Computed values

A v(Rb) center in Rb2AgNbS4 (space group Fddd) was studied in r²SCAN+rVV10 with HSE06 band edges (remark: further charges may be stable), where its unpaired electrons (charge 0) equals 1 and its unpaired electrons (charge -1) equals 0.00.
An As(Se) center in wurtzite cadmium selenide (space group P63mc) was studied in r²SCAN+rVV10 with HSE06 band edges, where its unpaired electrons (charge +3) equals 0.00, its unpaired electrons (charge +1) equals 0.00, its unpaired electrons (charge 0) equals 1 and its unpaired electrons (charge -1) equals 0.00.
Within r²SCAN with HSE06 band edges, a Li(Ca) center in β-calcium nitride is found to have a unpaired electrons (charge +2) of 1, a unpaired electrons (charge +1) of 0.00 and a unpaired electrons (charge -1) of 0.00.
Within r²SCAN+rVV10 with HSE06 band edges, a Cl(S) center in tin disulfide (SnS2) (space group R-3m) (6c lattice site at (0, 0, 0.36) in reduced coordinates) (remark: further charges may be stable) is found to have a unpaired electrons (charge +1) of 0.00 and a unpaired electrons (charge 0) of 1.
Sr vacancy in SrHfSi3O9 (space group P-6c2) was studied in r²SCAN with HSE06 band edges (remark: further charges may be stable), where its unpaired electrons (charge -1) equals 1 and its unpaired electrons (charge -2) equals 0.00.
Within r²SCAN with HSE06 band edges, a Fe(Si) center in 3C-silicon carbide (space group F-43m) is found to have a unpaired electrons (charge +2) of 2, a unpaired electrons (charge 0) of 0.00 and a unpaired electrons (charge -1) of 5.
Ni on Ti's site in tetragonal BaTiO3 (space group P4mm) was studied in r²SCAN with HSE06 band edges (remark: further charges may be stable; By its imaginary polar vibration the perfect crystal would distort at 0 K, and these numbers are for the undistorted form), where its unpaired electrons (charge 0) equals 0.00 and its unpaired electrons (charge -2) equals 2.
Sb on Se's site in Nb2Se9 (space group P-1) (site 2i at 0.08 0.84 0.17) was studied in r²SCAN+rVV10 with HSE06 band edges (remark: further charges may be stable), where its unpaired electrons (charge 0) equals 1 and its unpaired electrons (charge -1) equals 0.00.